Calculated properties

Formula, Symmetry, Method, Depth of absorption at 30.4 nm by TDDFT [nm], Depth of absorption at 58.4 nm by TDDFT [nm], Reflectance at 30.4 nm by TDDFT [%], Reflectance at 58.4 nm by TDDFT [%]
YCo₉Si₂, No. 141, r2SCAN, 17.8, 9.7, 1.24, 10.3